According to r²SCAN+U, Br6MnNp (R-3, #148) has an E_hull of 14 meV/atom and a calculated density of 5.07 g/cm3.
According to r2SCAN meta-GGA, F7TiY (P2_1/c, #14) has an E_hull of 0.0 meV/atom, a crystal binding energy relative to isolated atoms of 5.71 eV atom⁻¹ and a calculated density of 3.62 g/cm3.
According to r²SCAN+U+rVV10, Rb2FeSnBr6 (Immm) has an E_hull of 52 meV/atom, a calculated density of 4.13 g/cm3 and a formation energy E_f calculated with spin–orbit coupling (SOC) of -1.275 eV atom⁻¹.
According to r2SCAN meta-GGA, BaCdF7Sc (Cmcm, #63) has an E_hull of 3 meV/atom, a crystal binding energy relative to isolated atoms of 5.07 eV atom⁻¹ and a calculated density of 5.17 g/cm3.
According to r²SCAN+rVV10, C4H5N9Zn (P2_1/c, #14) has an E_hull of 242 meV/atom, a crystal binding energy relative to isolated atoms of 4.55 eV atom⁻¹ and a calculated density of 1.97 g/cm3.
At the r²SCAN+U level, Li2NiSn3O8 (R-3m) shows an E_hull of 9 meV/atom, a calculated density of 5.58 g/cm3 and a formation energy E_f calculated with spin–orbit coupling (SOC) of -1.920 eV atom⁻¹.
According to r2SCAN meta-GGA, O8PtSrV2 (P-3m1, #164) has an E_hull of 51 meV/atom, a crystal binding energy relative to isolated atoms of 5.52 eV atom⁻¹, a calculated density of 4.78 g/cm3 and a formation energy E_f calculated with spin–orbit coupling (SOC) of -2.231 eV atom⁻¹.
According to r²SCAN+rVV10, Ag2Br4F2Ru (C2/m, #12) has an E_hull of 71 meV/atom, a crystal binding energy relative to isolated atoms of 3.09 eV atom⁻¹ and a calculated density of 5.75 g/cm3.
According to r²SCAN+U, Cs2Fe(CO3)2 (C2/m) has an E_hull of 47 meV/atom and a calculated density of 4.30 g/cm3.
At the r²SCAN+rVV10 level, CeFrTe3Zn (Cmcm, #63) shows an E_hull of 0.0 meV/atom, a calculated density of 5.84 g/cm3 and a formation energy E_f calculated with spin–orbit coupling (SOC) of -1.281 eV atom⁻¹.
According to r²SCAN+U, Cl6LiScV (P-31c, #163) has an E_hull of 13 meV/atom and a calculated density of 2.63 g/cm3.
According to r²SCAN+rVV10, C16H13ClN2S (P-1, #2) has an E_hull of 253 meV/atom, a crystal binding energy relative to isolated atoms of 5.07 eV atom⁻¹ and a calculated density of 1.50 g/cm3.
At the r²SCAN+rVV10 level, Rb2CaGeI6 (Fm-3m) shows an E_hull of 80 meV/atom, a crystal binding energy relative to isolated atoms of 2.94 eV atom⁻¹, a calculated density of 4.03 g/cm3 and a formation energy E_f calculated with spin–orbit coupling (SOC) of -1.260 eV atom⁻¹.
At the r²SCAN+rVV10 level, C9H6DyN3O7 (P-1, #2) (remark: 4f levels left out) shows an E_hull of 174 meV/atom and a calculated density of 2.74 g/cm3.
According to r²SCAN+U, BaPu(BO3)2 (R-3) has an E_hull of 57 meV/atom and a calculated density of 5.77 g/cm3.
At the r2SCAN meta-GGA level, Bi2BrGdO4 (P4/mmm, #123) shows an E_hull of 0.0 meV/atom, a crystal binding energy relative to isolated atoms of 4.79 eV atom⁻¹, a calculated density of 8.43 g/cm3 and a formation energy E_f calculated with spin–orbit coupling (SOC) of -2.023 eV atom⁻¹.